DFT results

Within r2SCAN+rVV10 with HSE06 band edges, Hf vacancy in HfS3 (Cmcm) (remark: further charges may be stable) is found to have a PL band width W(300 K) for hole capture by the 0 state of 0.41 eV.
H vacancy in C9H5CrNO4 (P21/c) (site 4e at 0.47 0.16 0.99) was studied in r2SCAN+rVV10 with HSE06 band edges, where its emission FWHM at room temperature for electron capture in charge state +1 equals 0.59 eV.
Co on Ga's site in Na8Ga2O7 (P21/c) (site 4e at 0.19 0.72 0.15) was studied in r2SCAN with HSE06 band edges, where its emission FWHM at room temperature for electron capture in charge state +1 equals 0.65 eV.
A tellurium vacancy in cadmium beryllium telluride CdBeTe₂ (#122) was studied in r2SCAN+rVV10 with HSE06 band edges (remark: further charges may be stable), where its emission FWHM at room temperature for electron capture in charge state +2 equals 0.50 eV.
Within r2SCAN+rVV10 with HSE06 band edges, a bromine-for-selenium substitution in Ba₂SiSe₄ (#11) (reduced coordinates (0.64, 0.25, 0.95), position 2e) is found to have a PL band width W(300 K) for hole capture by the 0 state of 0.59 eV.
A sulfur vacancy in bismuth gallium sulfide BiGa₂S₄ (#126) was studied in r2SCAN with HSE06 band edges, where its emission FWHM at room temperature for electron capture in charge state +2 equals 0.57 eV.
A hydrogen interstitial defect in β-selenium dioxide was studied in r2SCAN+rVV10 with HSE06 band edges (remark: The perfect crystal gains by a distortion that a defect or a carrier set off in another calculation, so it is probably unstable at 0 K, and these numbers are for the undistorted form), where its PL band width W(300 K) for hole capture by the 0 state equals 0.75 eV.
An aluminum-for-hafnium substitution in yttrium hafnium oxide Y₄Hf₃O₁₂ (#2) (Wyckoff 2i, at 0.49 0.99 0.75 in direct coordinates) was studied in r2SCAN with HSE06 band edges (remark: further charges may be stable), where its emission FWHM at room temperature for electron capture in charge state 0 equals 0.78 eV.
Within r2SCAN with HSE06 band edges, a germanium-for-arsenic substitution in potassium hexafluoroarsenate (#166) (remark: further charges may be stable) is found to have an emission FWHM at room temperature for electron capture in charge state 0 of 1.02 eV.
Within r2SCAN with HSE06 band edges, a holmium-for-magnesium substitution in Mg₂(SeO₃)F₂ (#62) is found to have a PL band width W(300 K) for hole capture by the -1 state of 0.72 eV.
Within HSE06, a titanium-for-zirconium substitution in HZO (#65) (remark: further charges may be stable) is found to have a PL band width W(300 K) for hole capture by the -1 state of 0.75 eV.
Sr vacancy in BaSr4Au2O8 (I4/mmm) was studied in r2SCAN with HSE06 band edges (remark: further charges may be stable), where its emission FWHM at room temperature for electron capture in charge state -1 equals 0.52 eV.
A sulfur antisite on the gallium site in Ga₂TeS₂ (#9) (site 4a: 0 0.07 0) was studied in r2SCAN+rVV10 with HSE06 band edges, where its emission FWHM at room temperature for electron capture in charge state 0 equals 0.38 eV.
Within r2SCAN+rVV10 with HSE06 band edges, a cadmium antisite on the cesium site in CsCdAsSe₃ (#14) is found to have a PL band width W(300 K) for hole capture by the 0 state of 0.42 eV.
An oxygen vacancy in BaSrMgSi₂O₇ (#4) (site 2a: 0.24 0.69 0.13) was studied in r2SCAN with HSE06 band edges (remark: further charges may be stable), where its emission FWHM at room temperature for electron capture in charge state +1 equals 0.76 eV.
A silicon vacancy in 15R-silicon carbide (#160) (site 3a: 0 0 0.27) was studied in r2SCAN with HSE06 band edges, where its emission FWHM at room temperature for electron capture in charge state +2 equals 0.44 eV.